[r2SCAN+rVV10 with HSE06 band edges] tetragonal Cu2MoSe4 (P-42m, No. 111), H(i), optimal growth conditions for forming the defect (remark: further charges may be stable): formation energy E_f of the defect with charge +1 for a Fermi level at the top of the valence band = 0.89 eV, formation energy E_f of the defect with charge -1 for a Fermi level at the top of the valence band = 3.09 eV
[r2SCAN meta-GGA] cubic K3P6N11 (P4132, No. 213): second-order elastic constant C11 = 133 GPa, second-order elastic constant C12 = 29.4 GPa, second-order elastic constant C44 = 60.5 GPa
[r2SCAN meta-GGA] tetragonal BaAu2GaSn (P4/nmm, No. 129): unsigned quadrupole coupling constant (QCC) of Ga = 14.9 MHz, maximum gallium nuclear quadrupole resonance (NQR) frequency = 7.43 MHz, principal EFG component V_zz at the Sn site = -15.5 ×10²¹ V/m², EFG asymmetry (Sn) = 0.00
[r2SCAN meta-GGA] tetragonal BiRhO3 (I4/m, No. 87): density ρ = 8.29 g/cm³, decomposition energy (negative if stable) = 86 meV atom⁻¹, cohesive energy = 4.26 eV per atom
[r2SCAN meta-GGA] cubic Hf6Al2N (Fm-3m, No. 225): total e–ph coupling constant = 1.00, Σλ_ν/λ for the three lowest phonon branches (ν = 1–3) = 16 %, superconducting transition temperature = 8.8 K, T_c^aniso = 9.5 K, T_c^McMillan = 9.0 K, T_c^AD = 9.6 K
[r2SCAN meta-GGA] cubic CaYB12 (Fm-3m, No. 225): PDOS(E_F) of calcium 3d orbitals per eV per atom of Ca = 0.088, PDOS(E_F) of yttrium 4d orbitals per eV per atom of Y = 0.38, PDOS(E_F) of boron 2p orbitals per eV per atom of B = 0.038
[rSCAN] trigonal HfTi2Ir9 (P-3m1, No. 164) (remark: doubtful: it includes the strain energy of another functional's geometry): excess enthalpy over a mechanical mixture of Pm-3m TiIr3 and Pm-3m HfIr3 = 9.291 meV atom⁻¹
[r2SCAN meta-GGA] tetragonal Sc4HfAg (P4/mmm, No. 123): occupation n_3d per Sc atom = 1.8, barycentre of the filled part of the Sc 3d band referenced to the Fermi energy = -0.96 eV, occupation n_5d per Hf atom = 3.2, barycentre of the filled part of the Hf 5d band referenced to the Fermi energy = -1.11 eV, occupation n_4d per Ag atom = 9.8, barycentre of the filled part of the Ag 4d band referenced to the Fermi energy = -5.29 eV
[MACE-MPA-0 (machine-learned potential)] monoclinic W5Nb3 (Pm, No. 6): lowest ω_opt(Γ) (< 0 if imaginary) = 67.35 cm-1
[r2SCAN meta-GGA] tetragonal YHfNi2 (P4/mmm, No. 123): principal EFG component V_zz at the Ni site = -3.40 ×10²¹ V/m², EFG asymmetry (Ni) = 0.00, unsigned quadrupole coupling constant (QCC) of Ni = 13.3 MHz, maximum nickel nuclear quadrupole resonance (NQR) frequency = 6.66 MHz
[r2SCAN meta-GGA] orthorhombic Ag3TaS4 (Pmn21, No. 31): CBM effective mass = 1.80 m₀
[DD-RSH-CAM] rhombohedral ordered Ga0.5Al0.5Sb (R3m, No. 160), Mg(Ga): (0/−) level relative to the valence band maximum = 0.03 eV, (0/−) level's depth below the conduction band minimum = 1.13 eV
[r2SCAN meta-GGA] orthorhombic Mg2Rh2In (Immm, No. 71): second-order elastic constant C44 = 12.4 GPa, second-order elastic constant C55 = 45.5 GPa, second-order elastic constant C66 = 50.2 GPa
[r2SCAN meta-GGA] rhombohedral Pa2UO7 (R-3m, No. 166): formation energy from the elements = -3.79 eV per atom
[r2SCAN meta-GGA] tetragonal CaLa14Mg (P4/mmm, No. 123): calculated band gap = 0.00 eV
[HSE06 hybrid DFT] monoclinic Y4ScSe7 (Cm, No. 8), neutral V(Y) (site 2 of 4), 36-atom supercell: D(E) averaged from about 0.4 eV below to about 0.4 eV above E_F = 0.001 states/eV per atom